Simulation summary

Task: estimate the N12 result for C8H8N18O8 (space group P-1) (+1% biaxial strain in the (001) plane).
Answer: hole mass (harmonic mean over directions) 5.953 m_e